We ran DFT (r2SCAN) on ScPd7 (space group Fm-3m) and found that its energy above the hull (EAH) is 12 meV/atom, its crystal binding energy relative to isolated atoms is 4.54 eV/atom, its density of states at the Fermi energy is 0.89 per eV per atom, its unrenormalized Sommerfeld coefficient γ0 is 16.88 mJ/(mol K²) and its density ρ is 10.74 g/cc.

We ran DFT (r2SCAN) on Ba2Ag3InGa4 (space group P-4m2) and found that its energy above the hull (EAH) is 49 meV/atom, its crystal binding energy relative to isolated atoms is 3.00 eV/atom, its density of states at the Fermi energy is 0.50 per eV per atom, its unrenormalized Sommerfeld coefficient γ0 is 11.7 mJ/(mol K²) and its density ρ is 6.87 g/cc.

We ran DFT-PBEsol on KCu4S3 (space group P4/mmm) and found that its lowest q = 0 optical phonon frequency ν_opt (minus sign if imaginary) is 57.29 cm^-1, its directionally averaged linear coefficient of thermal expansion (CTE) at 300 K is 29.86 10⁻⁶/K, its Gruneisen gamma at 300 K is 2.040, its constant-pressure heat capacity at 300 K is 200.80 J/(mol K) and its third-law entropy at 298.15 K is 302.16 J/(mol K).

When TaMoAu (space group Cmmm) is calculated with PBEsol+DMFT, the Sommerfeld coefficient γ is 5.571 mJ/(mol K²).

When Ti2ZrC (space group P63/mmc) is calculated with PBEsol+DMFT, the Sommerfeld coefficient γ is 6.964 mJ/(mol K²).

We ran PBEsol+DMFT on TiW2AlC2 (space group P63/mmc) and found that its Sommerfeld coefficient γ is 6.582 mJ/(mol K²).

When Ge12Sb19Te28Se41 glass (at.%) is calculated with r2SCAN+rVV10 (remark: a learned potential made the glass), the S_vib at T = 300 K is 5.47 k_B per atom and the zero-point vibrational energy is 22.3 meV/atom.

When SrCePd2Sn4 (space group Amm2) is calculated with DFT (r2SCAN), the energy above the hull (EAH) is 5 meV/atom, the crystal binding energy relative to isolated atoms is 4.12 eV/atom, the density of states at the Fermi energy is 0.38 per eV per atom, the unrenormalized Sommerfeld coefficient γ0 is 7.20 mJ/(mol K²), the density ρ is 7.42 g/cc and the ΔHf (incl. SOC) is -0.741 eV/atom.

We ran DFT (r2SCAN) on Ce2Os2Si2C (space group C2/m) and found that its energy above the hull (EAH) is 0.0 meV/atom, its crystal binding energy relative to isolated atoms is 6.61 eV/atom, its density of states at the Fermi energy is 0.41 per eV per atom, its unrenormalized Sommerfeld coefficient γ0 is 6.79 mJ/(mol K²), its density ρ is 9.57 g/cc and its ΔHf (incl. SOC) is -0.733 eV/atom.

When MgCu4Zn8 (space group I4/mmm) is calculated with DFT (r2SCAN), the energy above the hull (EAH) is 22 meV/atom, the crystal binding energy relative to isolated atoms is 2.35 eV/atom, the density of states at the Fermi energy is 0.16 per eV per atom, the unrenormalized Sommerfeld coefficient γ0 is 4.8 mJ/(mol K²) and the density ρ is 7.40 g/cc.

When Cr5Ir6Si (space group Immm) is calculated with DFT (r2SCAN), the energy above the hull (EAH) is 0.0 meV/atom, the crystal binding energy relative to isolated atoms is 5.78 eV/atom, the density of states at the Fermi energy is 0.44 per eV per atom, the unrenormalized Sommerfeld coefficient γ0 is 12.5 mJ/(mol K²), the density ρ is 14.77 g/cc and the ΔHf (incl. SOC) is -0.367 eV/atom.

We ran PBEsol+DMFT on ZrMo2C (space group Cmmm) and found that its Sommerfeld coefficient γ is 8.848 mJ/(mol K²).